Calculated properties

r2SCAN predicts that orthorhombic MgTiN2 (010) (Pnma) has a surface energy of 0.99 J/m².

r²SCAN+rVV10 with HSE06 band edges gives the O_P defect in monoclinic Ca6Sb2AsP (P21/c) (defect formation energy minimized over growth conditions) (remark: further charges may be stable) a formation energy with Fermi level at valence band top (charge +1) of 0.67 eV and a formation energy with Fermi level at valence band top (charge -1) of 4.41 eV.

r²SCAN+rVV10 gives monoclinic Cs2Sc2PaSe6 (C2/m) an electron mass (at 6° from a) of 0.99 m_e, an electron mass (along b) of 1.4 m_e and an electron mass (at 6° from the normal to the ab plane) of 1.7 m_e.

LDA predicts that TiIn (P4/mmm) (on the lattice of TiAl) has a density of states within about 0.2 eV of the Fermi level of 0.724 states/eV per atom, a mean Fermi velocity of 3.913 10⁵ m/s, a Drude plasma energy (mean over directions) of 4.604 eV, a Drude plasma energy (in the basal plane) of 4.985 eV, a Drude plasma energy (along c) of 3.730 eV and a resistivity times mean free path, ρλ (mean over directions) of 10.52 10⁻¹⁶ Ω m².

HSE06 predicts that the Mo_V defect in monoclinic BiMgVO5 (P21/c) (remark: further charges may be stable) has a transition level above valence band (+1/0) of 3.17 eV and a transition level below conduction band (+1/0) of 1.22 eV.

r²SCAN+rVV10 with HSE06 band edges gives the Se_Mo defect in hexagonal molybdenum sulfide selenide (P-6m2) (Wyckoff position 1a (0, 0, 0)) (remark: further charges may be stable) a zero phonon line (hole capture at charge -1) of 0.67 eV, a relaxation energy (hole capture at charge -1) of 0.03 eV, an emission peak if radiative (hole capture at charge -1) of 0.64 eV and an emission width at 300 K (hole capture at charge -1) of 0.09 eV.

HSE06 + spin-orbit coupling gives electron carriers in orthorhombic-I hafnium oxide (Pbca) a highest power factor over relaxation time (300 K) of 16 ×10¹⁰ W/(m K² s), a highest power factor over relaxation time (600 K) of 35 ×10¹⁰ W/(m K² s) and a highest power factor over relaxation time (900 K) of 48 ×10¹⁰ W/(m K² s).

r²SCAN shifted to the HSE06 gap predicts that rhombohedral Li4CaAs2 (R-3m) has a calculated onset above band gap of 1.10 eV, an onset of direct absorption at 10 per μm of 2.90 eV, a direct absorption at 589 nm of 0.00 per μm and an efficiency of an ideal solar cell 0.5 μm thick by direct absorption of 5.6 %.

r²SCAN+rVV10 shifted to the HSE06 gap predicts that monoclinic lead titanate (C2/m) has a refractive index at long wavelengths of 2.42, an electronic permittivity of 5.86, a refractive index at 589 nm of 2.54, a birefringence at long wavelengths of 0.207, a birefringence at 589 nm of 0.261 and a Abbe number of 16. When PbTiO3 (P4mm) is measured, the electronic permittivity is 7 (300 K). When PbTiO3 (tetragonal, P4mm) is measured, the refractive index is 2.75 (at 589 nm).

r2SCAN gives orthorhombic LaTc4Ge2 (Cmmm) an interband ε2 (3 eV) of 32 and an interband ε2 (5 eV) of 13.

r²SCAN+rVV10 with HSE06 band edges predicts that SrTe(100) (Fm-3m)/Ge(111) (Fd-3m) has a valence offset (film less substrate) of -1.70 eV and a conduction offset (film less substrate) of -0.172 eV.

r2SCAN predicts that K2Rh3S4 (Fmmm) has a quadrupole coupling size (S) of 8.35 MHz and a highest NQR line (S) of 4.18 MHz.

HSE06 gives α-krypton difluoride a calculated least direct gap of 5.14 eV.

LAK predicts that Sr2OSe (P4/nmm) (remark: doubtful: it includes the strain energy of another functional's geometry) has an energy of formation of -2.58 eV per atom.

r2SCAN gives Sc5Mg2 (I4/mmm) a wavelength (dip in reflectance) of 450 nm and a reflectance (dip in reflectance) of 46 %.

r²SCAN+U predicts that tetragonal CaCrSi4O10 (P4/ncc) has a shear modulus of 37.8 GPa, a Young's modulus of 102 GPa, a Poisson ratio of 0.34, a density of 2.93 g/cm³, a hydrostatic bulk modulus of 101 GPa and a universal anisotropy index of 2.2.

r2SCAN gives tetragonal Dy5Au2Sb (I4/mcm) a nearest neighbours (Dy–Au) of 2.99 Å and a nearest neighbours (Dy–Sb) of 3.24 Å.

r²SCAN+rVV10 shifted to the HSE06 gap gives monoclinic Na5TlBr6 (C2/m) a refractive index at long wavelengths of 1.80, an electronic permittivity of 3.25, a refractive index at 589 nm of 1.85, a birefringence at long wavelengths of 0.006, a birefringence at 589 nm of 0.007 and a Abbe number of 26.

r²SCAN+U predicts that CaLa2CoO6 (P21/c) has a bulk modulus of 146 GPa.

r²SCAN+rVV10 predicts that orthorhombic Sr5Bi6NiO12Br6 (Amm2) has an energy of formation of -1.99 eV per atom.

r²SCAN with HSE06 band edges predicts that the Al_Si defect in tetragonal BeAl2SiN4 (I-42m) (defect formation energy minimized over growth conditions) (remark: further charges may be stable) has a formation energy with Fermi level in mid gap of 1.20 eV.

r²SCAN+rVV10 predicts that PbSe(100) (Fm-3m) covered by TiW(100) (Fd-3m) [bcc (100)] (remark: this method failed a lab check: work of separation) has a work of separation of 2.33 J/m².

r2SCAN gives orthorhombic K3HF2 (Immm) an energy above hull of 4 meV/atom, a cohesive energy of 3.15 eV/atom and a density of 2.19 g/cm³.

PBEsol predicts that SrCaB4C4 (I422) has a mean electron mass of 0.71 electron masses.